Simulation summary

We ran DFT (PBEsol) on CuMoNi2 in I-4m2, tetragonal and found that its Θ_D (elastic) is 383.9 K.
We ran HSE06 hybrid DFT on MgHgZn2Se2S2 in Cm and found that its Θ_D (elastic) is 245.9 K.
We ran DFT (PBEsol) on MgO5Zn4 in Immm, orthorhombic and found that its Θ_D (elastic) is 548.1 K.
We ran DFT (PBEsol) on Mo2NiRh in P4/mmm, tetragonal and found that its Θ_D (elastic) is 475.7 K.
We ran DFT (PBEsol) on As2Au3Ba6P in Immm, orthorhombic and found that its Θ_D (elastic) is 192.7 K.
When CoCuNi in P3m1, trigonal is calculated with EAM (force field), the Θ_D (elastic) is 417.0 K.
We ran DFT (PBEsol) on K2Ta2Se3S in P3m1 and found that its Θ_D (elastic) is 304.7 K.
We ran N12 on BaKSb in P-62m, hexagonal and found that its Θ_D (elastic) is 164.8 K.
We ran DFT (PBEsol) on As2CdLi2Mg in P-4m2, tetragonal and found that its Θ_D (elastic) is 350.5 K.
We ran HSE06 hybrid DFT on MgPt2In in I4/mmm and found that its Θ_D (elastic) is 288.2 K.
We ran r2SCAN meta-GGA on CrPt2In in P4/mmm and found that its Θ_D (elastic) is 294.6 K.
We ran DFT (PBEsol) on CaCdTe2 in P4/mmm, tetragonal and found that its Θ_D (elastic) is 204.3 K.
When GeSi3Sn2 in I-4m2, tetragonal is calculated with DFT (PBEsol), the Θ_D (elastic) is 352.8 K.
We ran PET-OMat-S (machine-learned potential) on AlCoNiTa in F-43m, cubic (1 + 1 superlattice) and found that its Θ_D (elastic) is 276.0 K.
We ran DFT (PBEsol) on Au3Ta in P4/mmm, tetragonal and found that its Θ_D (elastic) is 211.6 K.
When CsTlAg2Br3Cl in P1 is calculated with PET-MAD-S 1.6 (machine-learned potential), the Θ_D (elastic) is 100.1 K.
We ran DFT (PBEsol) on Ba4Br5P in Immm, orthorhombic and found that its Θ_D (elastic) is 163.1 K.
When NaScTe2 in R-3m, rhombohedral is calculated with DFT (PBEsol), the Θ_D (elastic) is 227.9 K.
We ran DFT (PBEsol) on As2BaN in C2/m, monoclinic and found that its Θ_D (elastic) is 225.3 K.
When Mo4Mn5CrCo2 in C2/m is calculated with HSE06 hybrid DFT, the Θ_D (elastic) is 502.6 K.
We ran DFT (PBEsol) on VRuIr2O8 in Immm (remark: doubtful) and found that its Θ_D (elastic) is 500.7 K.
When As6GeLi2Si3 in P1, triclinic is calculated with r2SCAN meta-GGA, the Θ_D (elastic) is 327.9 K.
When Ba2CuS3 in Immm, orthorhombic is calculated with HSE06 hybrid DFT, the Θ_D (elastic) is 269.5 K.
When cotunnite (Cl2Pb) is calculated with r2SCAN meta-GGA, the Θ_D (elastic) is 154.8 K. In the lab, Cl2Pb (Pnma) shows a Debye temperature of 148.7 K (orthorhombic, 298 K, from elastic constants, from Hill average velocities, Brillouin scattering elastic constants).
We ran DFT (PBEsol) on AgAlBa2 in R3m, rhombohedral and found that its Θ_D (elastic) is 119.0 K.
When Al4BaPd2Sr in Amm2, orthorhombic is calculated with DFT (PBEsol), the Θ_D (elastic) is 292.6 K.
We ran DFT (PBEsol) on Ba5OP2Se in P4/mmm, tetragonal and found that its Θ_D (elastic) is 227.9 K.
We ran N12 on CuLaYZn in P4mm, tetragonal and found that its Θ_D (elastic) is 242.3 K.
When In3N8Sc5 in R-3m, rhombohedral is calculated with DFT (PBEsol), the Θ_D (elastic) is 651.0 K.
When Sc2HfPt3 in Immm is calculated with DFT (PBEsol), the Θ_D (elastic) is 250.0 K.
We ran EAM (force field) on Cu2Fe4Pt3 in C2/m, monoclinic and found that its Θ_D (elastic) is 244.8 K.
When As3GaIn3N in P3m1, trigonal is calculated with DFT (PBEsol), the Θ_D (elastic) is 254.2 K.